Within TPSS, AlB2-type hafnium diboride (No. 191) (uniaxial [0001] strain of +2%) is found to have a density of states within about 0.2 eV of the Fermi energy of 0.101 states/eV per atom, a strain energy of 5.010 meV/atom and a uniaxial stress (+ tensile, − compressive) of 8.200 GPa. Within r²SCAN, orthorhombic Sc₃Cu₄Si₄ (No. 71) is found to have a spectral reflectance R(λ) at 450 nm of 42 %, a spectral reflectance R(λ) at 550 nm of 42 %, a spectral reflectance R(λ) at 633 nm of 48 % and a spectral reflectance R(λ) at 650 nm of 50 %. Within HSE, a vacant Cl site in rhombohedral ordered MgBr₀.₅Cl₁.₅ (No. 166) (remark: further charges may be stable) is found to have a (+/0) defect level above the top of the valence band of 4.57 eV, a (+/0) defect level below the bottom of the conduction band of 1.95 eV, a (0/−) defect level above the top of the valence band of 4.94 eV and a (0/−) defect level below the bottom of the conduction band of 1.58 eV. The (001) facet of orthorhombic W₆AlGe (No. 51) was studied in the study of adsorption in HSE06+D4 (starting from r²SCAN's structures), where its E_ads(H) from HSE06+D4 equals -0.69 eV. anti-Ruddlesden-Popper Ca₄Sb₂O (No. 139) was studied in r²SCAN+rVV10 and r²SCAN, where its frequency of the strongest IR mode equals 353 cm^-1, its highest infrared intensity among the vibrational modes equals 1583 km/mol, its infrared intensity sum equals 3832 km/mol and its ωLO,max equals 399 cm^-1. (C2H6OS)(CHBr3) (Cc) was studied in r²SCAN+rVV10, where its principal component of the electric field gradient at the oxygen site equals 16.4 ×10²¹ V/m², its (Vxx − Vyy)/Vzz at the O site equals 0.21, its O quadrupolar coupling magnitude equals 10.2 MHz, its frequency of the uppermost O NQR line equals 3.02 MHz, its principal component of the electric field gradient at the sulfur site equals -19.7 ×10²¹ V/m² and its (Vxx − Vyy)/Vzz at the S site equals 0.33. monoclinic Fe₃Co (No. 10) was studied in BEEF-vdW, where its atomic volume equals 11.7 Å^3/atom. Within r²SCAN, tetragonal ScMgZrAg (No. 99) is found to have a Mg quadrupolar coupling magnitude of 2.00 MHz, a frequency of the uppermost Mg NQR line of 0.599 MHz, a principal component of the electric field gradient at the zirconium site of 0.41 ×10²¹ V/m², a (Vxx − Vyy)/Vzz at the Zr site of 0.00, a Zr quadrupolar coupling magnitude of 1.73 MHz and a frequency of the uppermost Zr NQR line of 0.518 MHz. Within r²SCAN, monoclinic Ca₃MgPa₂N₆ (No. 12) is found to have an electron DOS effective mass of 1.2 mₑ, an effective DOS Nc (T = 300 K) of 3.2e+19 cm^-3, a gap to the next-higher conduction band of 0.26 eV, an effective hole mass of 1.6 mₑ, an effective hole mass for density of states calculations of 2.7 mₑ and an effective density of states in the valence band at 300 K of 1.1e+20 cm^-3. Ca3Ag8 (C2/m) was studied in r²SCAN, where its density of states at the Fermi level equals 0.35 per eV per atom. hexagonal CaHf₃B₈ (No. 191) was studied in r²SCAN, where its magnetic moment per atom equals 0.00 μB per atom. Within r²SCAN, Sc3Pd2CuAl3 (P-62m) is found to have an interband imaginary permittivity ε″ at 3 eV of 12 and an interband imaginary permittivity ε″ at 5 eV of 8.5.